Simulation summary

CMn2Si2Ti2 (I4/mmm, no. 139) was studied in r2SCAN meta-GGA (remark: doubtful), where its cell volume V (Z = 2) equals 178.5 Å³.

Within r2SCAN+rVV10, Mg3SSe2 (Cmc21, no. 36) is found to have a unit cell volume (24 atoms) of 595.2 Å³.

Mo3CoP4 (P63/mmc) was studied in r2SCAN+rVV10, where its unit cell volume (Z = 2) equals 218.6 Å³.

Pd4Sc2YZn (R-3m, no. 166) was studied in r2SCAN meta-GGA, where its cell volume (hexagonal axes) equals 432.0 Å³ and its number of formula units Z equals 3.

Sc3RuCoGa4 (P-6) was studied in DFT (PBEsol), where its cell volume V equals 143.7 Å³ and its number of atoms in the cell equals 9.

AuPS2 (Pm, no. 6) was studied in PET-OMAD-S+D3(BJ) (machine-learned potential), where its unit cell volume equals 78.96 Å³, its number of atoms in the cell equals 4 and its volume per atom equals 19.74 Å³.

Bi4MnS7 (C2/m, no. 12) was studied in DFT (PBE), where its unit-cell volume equals 602.2 Å³ and its number of atoms in the cell equals 24.

Within MACE-MPA-0 (machine-learned potential), Co2FeNi4Zn (Pmm2, no. 25) is found to have a unit-cell volume (Z = 1) of 90.92 Å³ and a volume per atom of 11.36 Å³.

Within HSE06 hybrid DFT, AgBiO2 (C2/m, no. 12) is found to have a unit cell volume of 305.5 Å³ and a number of formula units Z of 4.

Within r2SCAN meta-GGA, Bi2NiO4 (P4/ncc, no. 130) is found to have a cell volume (Z = 4) of 408.8 Å³.

KNa (Pm-3m) was studied in revPBE+D3, where its volume of the conventional unit cell equals 110.4 Å³ and its number of atoms in the cell equals 2.

Within r2SCAN meta-GGA, Pd2Au3 (P4/mmm) is found to have a cell volume (10 atoms) of 165.6 Å³.

Within PET-OMat-S (machine-learned potential), Co4HfSc (F-43m, no. 216) is found to have a unit-cell volume of 321.2 Å³ and a number of formula units Z of 4.

Within DFT (PBEsol), B4CrV (Immm, no. 71) is found to have a cell volume (12 atoms) of 89.98 Å³.

Within r2SCAN+rVV10, BrF2Sb (Pmn21, no. 31) is found to have a unit-cell volume of 180.2 Å³ and a number of formula units Z of 2.

Within GFN1-xTB (tight binding), Cu (Im-3m) is found to have a cell volume V (2 atoms) of 28.18 Å³.

Within MACE-MPA-0 (machine-learned potential), ζ′-Ag2Ga is found to have a unit cell volume of 156.1 Å³, a number of atoms in the cell of 9 and a volume per atom of 17.34 Å³.

AsC2Hf4S (P-6m2, no. 187) was studied in r2SCAN meta-GGA, where its cell volume equals 122.7 Å³, its number of formula units Z equals 1 and its volume per atom equals 15.33 Å³.

Within BLYP, HfO4Si (I41/amd, no. 141) is found to have a cell volume V of 270.8 Å³ and a number of atoms in the cell of 24.

Within r2SCAN+rVV10, C9H8Cl3NO2 (P-1, no. 2) is found to have a unit-cell volume (Z = 2) of 510.6 Å³.

TiNb2Pt (P42/mmc) was studied in PET-OMat-S (machine-learned potential), where its unit cell volume (Z = 2) equals 136.9 Å³ and its volume per atom equals 17.11 Å³.

Within mBEEF, Mg2PdSi2 (P4/mbm) is found to have a unit cell volume (Z = 2) of 164.3 Å³.

Pt10TiZr (C2/m, no. 12) was studied in r2SCAN meta-GGA, where its volume of the conventional unit cell equals 375.1 Å³ and its number of formula units Z equals 2.

Within r2SCAN meta-GGA, YLaAl2O6 (R-3) is found to have a unit cell volume (hexagonal axes, Z = 3) of 411.9 Å³ and a volume per atom of 13.73 Å³.

Within r2SCAN+rVV10, AlGe2RbTe6 (P1, no. 1) is found to have a conventional cell volume (Z = 1) of 348.7 Å³ and a volume per atom of 34.87 Å³.

I2SiTe (Pna21, no. 33) was studied in r2SCAN meta-GGA, where its unit cell volume (16 atoms) equals 687.5 Å³.

ClSSc (Pmmn, no. 59) was studied in HSE06+D3, where its unit cell volume (6 atoms) equals 142.3 Å³.

BaCeCuSe2Te (Cmcm, no. 63) was studied in r2SCAN+rVV10, where its volume of the unit cell equals 716.2 Å³ and its number of formula units Z equals 4.

In2Te5 (Cmc21) was studied in r2SCAN+D3(BJ), where its unit cell volume (Z = 4) equals 984.0 Å³ and its volume per atom equals 35.14 Å³.

Within DFT-LDA, CuAu-ordered AlAs2Ga (P-4m2, no. 115) is found to have a cell volume V of 90.23 Å³ and a number of formula units Z of 1.

Within BLYP, RbC8 (Fddd) is found to have a volume of the unit cell of 1032 Å³ and a number of atoms in the cell of 72.

Within r2SCAN meta-GGA, Rb5SbO4F2 (Amm2) is found to have a unit cell volume of 550.8 Å³ and a number of atoms in the cell of 24.